Calculated properties

LDA run on CaNi4AsP2 (space group P4/mmm) finished: cell volume V (Z = 1) = 105.8 Å³
PBEsol run on TiAg (space group P4/mmm) finished: cell volume V (Z = 1) = 32.54 Å³
r2SCAN run on tetragonal Nb5Ir4Pd (space group P4/mmm, no. 123) finished: cell volume V (10 atoms) = 159.4 Å³, volume per atom = 15.94 Å³
PBEsol run on SrGa3Al (space group I4mm) finished: cell volume V (Z = 2) = 211.5 Å³, volume per atom = 21.15 Å³
r²SCAN+rVV10 run on orthorhombic EuYAgTe3 (space group Cmcm, no. 63) finished: cell volume V = 716.2 Å³, number of formula units Z = 4
PBE run on rhombohedral Nb2CN (space group R-3m, no. 166) finished: cell volume V (hexagonal axes, Z = 3) = 133.6 Å³
r2SCAN run on hexagonal Zr3Au3Cu2 (space group P-62m, no. 189) finished: cell volume V (8 atoms) = 143.9 Å³
r2SCAN run on trigonal TiZn2 (space group P-3m1, no. 164) finished: cell volume V (Z = 2) = 88.16 Å³
PBEsol run on trigonal Ga3PAsSb (space group P3m1, no. 156) finished: cell volume V (Z = 1) = 142.1 Å³
r2SCAN run on orthorhombic ZnInAlO4 (space group Imma, no. 74) finished: cell volume V (28 atoms) = 309.7 Å³
HSE06 run on VP4 (space group C2/c) finished: cell volume V = 306.8 Å³, number of atoms in the cell = 20
LDA run on tetragonal Be2SSe (space group P-4m2, no. 115) finished: cell volume V = 60.18 Å³, number of formula units Z = 1, volume per atom = 15.05 Å³
r2SCAN run on trigonal Ba2H3Br (space group P-3m1, no. 164) finished: cell volume V (Z = 1) = 131.1 Å³
r²SCAN+rVV10 run on tetragonal Ru2GeAl (space group P4/mmm, no. 123) finished: cell volume V = 53.02 Å³, number of formula units Z = 1
PET-OMat-S (machine-learned potential) run on cubic V3W (space group Fm-3m, no. 225) finished: cell volume V = 225.5 Å³, number of atoms in the cell = 16, volume per atom = 14.09 Å³
r2SCAN run on monoclinic SrAgTaS4 (space group P2_1/m, no. 11) finished: cell volume V (Z = 2) = 354.2 Å³, volume per atom = 25.30 Å³
SevenNet-l3i5 (machine-learned potential) run on IrPt2NiGe2 (space group P-4m2) finished: cell volume V (Z = 1) = 89.49 Å³, volume per atom = 14.91 Å³
PET-OMAD-S (machine-learned potential) run on trigonal GaAlN2 (space group P3m1, no. 156) finished: cell volume V = 43.72 Å³, number of formula units Z = 1
r²SCAN+D3(BJ) run on rhombohedral SnTe2 (tin ditelluride) (space group R-3m, no. 166) finished: cell volume V (hexagonal axes, 18 atoms) = 566.8 Å³
BLYP run on trigonal In2GaP2As (space group P3m1, no. 156) finished: cell volume V = 164.3 Å³, number of formula units Z = 1
PET-OMAD-S+D3(BJ) (machine-learned potential) run on hexagonal AgCN (silver cyanide) (space group P6mm, no. 183) (remark: doubtful: it relaxed to a cell whose proportions differ from the given one's by over 8%) finished: cell volume V (3 atoms) = 46.07 Å³
r²SCAN+rVV10 run on Si3As4 (space group P-43m) finished: cell volume V = 149.7 Å³, number of formula units Z = 1
SevenNet-l3i5 (machine-learned potential) run on monoclinic Mg3La4Co2 (space group P2/m, no. 10) finished: cell volume V (Z = 1) = 243.4 Å³
PBE+D3(BJ) run on hexagonal BaAgAs (space group P6_3/mmc, no. 194) finished: cell volume V = 163.2 Å³, number of atoms in the cell = 6
r2SCAN run on Li5AuTa2Te8 (space group P-42m) finished: cell volume V = 564.8 Å³, number of formula units Z = 1, volume per atom = 35.30 Å³
HSE06 run on tetragonal CaLi2InS4 (space group I-42m, no. 121) finished: cell volume V = 336.5 Å³, number of formula units Z = 2, volume per atom = 21.03 Å³
r²SCAN+rVV10 run on rhombohedral Li3GaF6 (lithium hexafluorogallate) (space group R3, no. 146) finished: cell volume V (hexagonal axes) = 283.8 Å³, number of atoms in the cell = 30, volume per atom = 9.460 Å³
r2SCAN run on tetragonal CaRu2Ge2 (space group I4/mmm, no. 139) finished: cell volume V (10 atoms) = 180.5 Å³, volume per atom = 18.05 Å³
PET-OMat-S (machine-learned potential) run on orthorhombic Ta2WSi3 (space group Cmcm, no. 63) finished: cell volume V (24 atoms) = 391.6 Å³
HSE06 run on hexagonal AuCoO2 (space group P6_3/mmc, no. 194) finished: cell volume V (8 atoms) = 87.30 Å³
HISS run on MoRhCu2 (space group P4/mmm) (remark: doubtful: it relaxed to a cell whose proportions differ from the given one's by over 8%) finished: cell volume V (4 atoms) = 53.86 Å³, volume per atom = 13.46 Å³
PET-OMAD-S (machine-learned potential) run on orthorhombic Ca2Rh2Zn (space group Immm, no. 71) finished: cell volume V = 196.6 Å³, number of atoms in the cell = 10